Computed values

[r2SCAN+rVV10] hexagonal YHSe (space group #187): net magnetization = 0.00 μB/atom
[DFT (r2SCAN)] monoclinic Sr2ScSbO6 (space group #12): m_e* (DOS) = 0.61 m_0, effective density of states in the conduction band at room temperature = 1.2e+19 cm⁻³, energy distance from the lowest conduction band to the next = 1.21 eV, hole effective mass m_p* = 1.9 m_0, m_dh* = 5.1 m_0, N_v at room temperature = 2.9e+20 cm⁻³